{"formula": "rutile hafnium oxide", "sg": "P4_2/mnm, No. 136", "xc": "GGA-PBEsol", "conventional cell volume (6 atoms) [Å³]": 74.88}
{"formula": "Pt6Fe", "sg": "Immm, No. 71", "xc": "SevenNet-0 (machine-learned potential)", "remark": "doubtful: it relaxed to a cell whose proportions differ from the given one's by over 8%", "conventional cell volume (14 atoms) [Å³]": 209.6}
{"formula": "C7H3F2N", "sg": "P2_1/m, No. 11", "xc": "rVV10", "conventional cell volume (26 atoms) [Å³]": 292.5, "volume per atom [Å³]": 11.25}
{"formula": "Zn7S2Se3Te2", "sg": "R3m", "xc": "r2SCAN+rVV10", "conventional cell volume (hexagonal axes, 42 atoms) [Å³]": 969.7}
{"formula": "delafossite silver gallium oxide", "sg": "R-3m, No. 166", "xc": "GGA-PBEsol", "conventional cell volume (hexagonal axes, Z = 3) [Å³]": 143.3}
{"formula": "Al2BP3", "sg": "I-4m2, No. 119", "xc": "MACE-MPA-0+D3(BJ) (machine-learned potential)", "conventional cell volume (Z = 2) [Å³]": 203.4}
{"formula": "SnIn2Se", "sg": "I-42d, No. 122", "xc": "LDA", "conventional cell volume [Å³]": 498.2, "number of atoms in the cell": 16, "volume per atom [Å³]": 31.14}
{"formula": "TaNbC2", "sg": "C2/m", "xc": "GGA-PBE", "conventional cell volume [Å³]": 269.2, "number of formula units Z": 6, "volume per atom [Å³]": 11.22}
{"formula": "Mg2CaSb2", "sg": "P-3m1, No. 164", "xc": "GGA-PBEsol", "conventional cell volume (Z = 1) [Å³]": 138.8}
{"formula": "NbTaLi2O6", "sg": "C2/m, No. 12", "xc": "GGA-PBE", "conventional cell volume [Å³]": 502.1, "number of formula units Z": 4}
{"formula": "SnCaSrO4", "sg": "Pmc2_1, No. 26", "xc": "vdW-DF3-opt1", "conventional cell volume (14 atoms) [Å³]": 193.9}
{"formula": "cuprite-type silver oxide", "xc": "GGA-PBE", "conventional cell volume [Å³]": 111.6, "number of atoms in the cell": 6}
{"formula": "W2HgSmO8", "sg": "P-1, No. 2", "xc": "r2SCAN+rVV10", "conventional cell volume [Å³]": 371.0, "number of atoms in the cell": 24, "volume per atom [Å³]": 15.46}
{"formula": "ScAu4", "sg": "I4/m", "xc": "vdW-DF-C09", "conventional cell volume (10 atoms) [Å³]": 174.4, "volume per atom [Å³]": 17.44}
{"formula": "ReAuO4", "sg": "I4_1/a, No. 88", "xc": "r²SCAN", "remark": "doubtful: it relaxed to a cell whose proportions differ from the given one's by over 8%", "conventional cell volume [Å³]": 338.3, "number of formula units Z": 4}
{"formula": "TiNbO5H", "sg": "Pnma, No. 62", "xc": "r2SCAN+rVV10", "conventional cell volume (Z = 4) [Å³]": 408.3}
{"formula": "SnCuLaS3", "sg": "P2_1/m, No. 11", "xc": "SG4", "conventional cell volume [Å³]": 268.3, "number of formula units Z": 2}
{"formula": "AlGa5AsSb5", "sg": "Pmm2, No. 25", "xc": "LDA", "conventional cell volume (Z = 1) [Å³]": 322.5}
{"formula": "ZnCs2Se2", "sg": "C2/m, No. 12", "xc": "r2SCAN+rVV10", "conventional cell volume (10 atoms) [Å³]": 432.6, "volume per atom [Å³]": 43.26}
{"formula": "Bi3FeMo2O12", "sg": "C2/c", "xc": "r2SCAN+U", "conventional cell volume (Z = 4) [Å³]": 995.8}
{"formula": "GaN5O14", "sg": "I-4, No. 82", "xc": "HSE06+D3", "conventional cell volume [Å³]": 524.4, "number of formula units Z": 2}
{"formula": "VSnO3F", "sg": "P2_1, No. 4", "xc": "r2SCAN+rVV10", "conventional cell volume [Å³]": 822.2, "number of formula units Z": 12}
{"formula": "Rh2FeCuF12", "sg": "P-1, No. 2", "xc": "PET-OMat-S (machine-learned potential)", "conventional cell volume (16 atoms) [Å³]": 202.3}
{"formula": "Sr2ZrRuO6", "sg": "P4/mcc", "xc": "LDA", "conventional cell volume (Z = 2) [Å³]": 250.3, "volume per atom [Å³]": 12.52}